Computed values

CdPu4O12 in C2/m was studied in HSE06, where its calculated VBM–CBM gap equals 0.00 eV.
Within r2SCAN+rVV10, BaMgGeSe4 in P2_1/m is found to have an electron m* (∥ b) of 0.51 m_0, an effective electron mass at 4° to the [101] direction of 0.52 m_0 and an effective electron mass at 20° to the [10−1] direction of 2.6 m_0.
TiRuTe in F-43m was studied in r2SCAN, where its energy offset between the first and second valence bands equals 0.00 eV.
Within r2SCAN, NaAgGa2Te4 in I-4 is found to have a frequency of the lowest Γ-point optical mode (negative values denote imaginary frequencies) of 27.10 cm⁻¹.
CuAlCr4Se8 in F-43m (at 300 K) was studied in r2SCAN, where its frequency below which phonons contribute 50% of κL in 100 nm grains equals 59 cm⁻¹ and its frequency below which phonons contribute 90% of κL in 100 nm grains equals 127 cm⁻¹.
Sn3Si2GeN8 in Cm (at 2.5 GPa) was studied in r2SCAN, where its harmonic average of the effective mass of holes over crystal directions equals 0.707 m_0.
Mg3V2O8 in Cmce was studied in r2SCAN, where its second-order elastic constant C11 equals 205 GPa, its second-order elastic constant C12 equals 66.2 GPa, its second-order elastic constant C13 equals 71.3 GPa, its second-order elastic constant C22 equals 234 GPa, its second-order elastic constant C23 equals 80.7 GPa and its second-order elastic constant C33 equals 212 GPa.
A N atom occupying an O lattice site next to an Y atom occupying a Ge lattice site in alpha-quartz GeO2 was studied in r2SCAN (remark: N_O–Y_Ge can rearrange into a lower defect; the host may rearrange around N_O–Y_Ge(+1); Y_Ge can rearrange into a lower defect), where its pairing energy ((N_{O}–Y_{Ge})[+] from N_{O}[+] + Y_{Ge}[0], isolated defects minus complex) equals 2.54 eV.
Within r2SCAN, Au2ZnSb in R-3m is found to have an Au 5d PDOS at EF (states/eV/Au atom) of 0.10, a Zn 3d PDOS at EF (states/eV/Zn atom) of 0.008, a Sb 5s PDOS at EF (states/eV/Sb atom) of 0.030 and a Sb 5p PDOS at EF (states/eV/Sb atom) of 0.74.
CaNbO3 in Pnma (at 600 K) was studied in r2SCAN, where its ω at 50% κph accumulation equals 89 cm⁻¹ and its ω at 90% κph accumulation equals 317 cm⁻¹.
Na4ZnAs2 in R-3m was studied in PBEsol+U, where its calculated VBM–CBM gap equals 0.45 eV.
The 189Os Mössbauer effect in KLa2OsO6 in P2_1/c was studied in r2SCAN, where its Os isomer shift relative to a ¹⁸⁹Ir source equals -0.07 mm/s.
Within HSE06 + SOC, p-type carriers in Rb2Zn3S4 in Ibam is found to have a thermoelectric power at 600 K and a carrier density of 1e+18 cm⁻³ of 780 uV/K, a thermoelectric power at 600 K and a carrier density of 1e+19 cm⁻³ of 582 uV/K, a thermoelectric power at 600 K and a carrier density of 1e+20 cm⁻³ of 384 uV/K and a thermoelectric power at 600 K and a carrier density of 1e+21 cm⁻³ of 191 uV/K.
Within r2SCAN+rVV10, C8H18F6O6P2S2 in R-3m is found to have a density-of-states mass of conduction electrons of 7.3 m_0, an effective density of states in the conduction band at 300 K of 5e+20 cm^-3, an energy separation to the next conduction band of 0.00 eV, an effective mass of holes of 32 m_0, a density of states effective mass of holes of 17 m_0 and an effective density of states in the valence band at 300 K of 1.7e+21 cm^-3.
Bi2Se2S in Pnma was studied in r2SCAN+rVV10, where its volume equals 27.0 Å³/atom.
Within r2SCAN + SOC, electrons in chalcopyrite NaPN2 in I-42d is found to have a thermoelectric power at 600 K and a carrier density of 1e+18 cm⁻³ of -576 uV/K, a thermoelectric power at 600 K and a carrier density of 1e+19 cm⁻³ of -378 uV/K, a thermoelectric power at 600 K and a carrier density of 1e+20 cm⁻³ of -191 uV/K and a thermoelectric power at 600 K and a carrier density of 1e+21 cm⁻³ of -63 uV/K.
Within HSE06 + SOC, p-type carriers in arsenopyrite-type RuSbTe in P2_1/c is found to have a maximum PF/τ at 300 K with a Seebeck coefficient of at least 100 μV/K in magnitude of 6.6 ×10¹⁰ W/(m K² s).
the Mo2N (100)–Au (001) interface was studied in r2SCAN+rVV10, where its interface separation energy equals 2.85 J/m^2, its adhesion work (no more than twice the surface energy of the metal) equals 2.79 J/m^2, its equilibrium contact angle equals 0 deg and its interfacial distance equals 2.26 Å.
CaAu4Si2 in Cmmm was studied in r2SCAN, where its number of 5d electrons per gold atom in filled states equals 9.7, its Au 5d-band center vs. EF (occupied states) equals -5.07 eV, its number of 3p electrons per silicon atom in filled states equals 3.3 and its Si 3p-band center vs. EF (occupied states) equals -4.17 eV.
BaCN2 in Pnma was studied in r2SCAN, where its number of 5p electrons per barium atom in filled states equals 6.0, its Ba 5p-band center vs. VBM (occupied states) equals -11.47 eV, its number of 2p electrons per carbon atom in filled states equals 2.0, its C 2p-band center vs. VBM (occupied states) equals -4.39 eV, its number of 2p electrons per nitrogen atom in filled states equals 4.2 and its N 2p-band center vs. VBM (occupied states) equals -2.65 eV.
α-SrAl2O4 (at 600 kelvin) was studied in r2SCAN, where its lattice component of thermal conductivity (κl) equals 1.9 W m⁻¹ K⁻¹, its lattice thermal conductivity κ_pure of isotopically pure material equals 1.9 W m⁻¹ K⁻¹, its κL at 100 nm grain size equals 1.7 W m⁻¹ K⁻¹, its phonon thermal diffusivity equals 0.69 mm²/s, its isochoric heat capacity per unit volume equals 2.71 MJ/(m³ K) and its heat-capacity-weighted anharmonic phonon linewidth as a percentage of frequency equals 4.7.
Within r2SCAN, Sc2Ni2Sn in P4/mbm is found to have a ρλ product along the least favorable axis of 18.4 ×10⁻¹⁶ Ω m².
Ti4VS8 in R-3m was studied in r2SCAN (remark: metallic, and in good metals electrons carry most of the heat), where its Pugh ratio (K/G) equals 1.32, its compressional wave velocity equals 6.00 km/s, its transverse sound velocity equals 3.68 km/s, its vm equals 4.06 km/s, its θD equals 459 K and its κL,min equals 1.1 W m⁻¹ K⁻¹.
Rb2WClI2Br3 in Fmm2 was studied in HSE06 (remark: doubtful), where its calculated VBM–CBM gap equals 0.26 eV.